1. CaNaSb (P-62m): r2SCAN+rVV10 conduction-band density-of-states effective mass 0.61 m0, electron effective density of states (Nc) at 300 K 1.2e+19 per cm³, E_CB2 − E_CB1 0.00 eV, hole effective mass 0.54 m0, hole DOS effective mass 0.83 m0, effective density of states in the valence band at 300 K 1.9e+19 per cm³
2. CuAu-ordered In0.5Ga0.5P, P interstitial: DFT-HSE06 ZPL for capture of a valence-band hole (initial charge state 0) 1.01 eV, Franck-Condon shift dFC for capture of a hole by a center of charge 0 0.79 eV
3. La(100) (Fm-3m)/BeO(10-10) (P63mc) interface: r2SCAN+rVV10 (remark: this method failed a lab check: work of separation) interfacial work of separation 0.924 J/m²
4. Pt4Pd3Ru (I4/mmm): r2SCAN+SOC magneto-crystalline anisotropy energy density K_MCA 1.74 MJ/m³, E_MAE 1.3 meV per magnetic atom
5. Cr2LuSi2 (I4/mmm): DFT-r2SCAN average interband ε₂ between 800 and 2500 nm 20
6. PtCs3H5 (P4/mbm): DFT-r2SCAN static k value 10.5
7. AlGa2ZnCa (I-4m2): DFT-r2SCAN unscreened Drude plasma frequency ħω_p 5.04 eV, unscreened plasma energy (minimum over polarisation directions) 3.39 eV, ħω of the lowest plasmon 13.69 eV, percentage of solar radiation absorbed by an opaque slab 44 %, daylight transmittance of a 10 nm film 15 %, width of the photon-energy range with hyperbolic dispersion 0.38 eV
8. InScBa2O6 (Fm-3m): DFT-r2SCAN absorptive part of the interband relative permittivity at 3 eV 0.11, absorptive part of the interband relative permittivity at 5 eV 0.02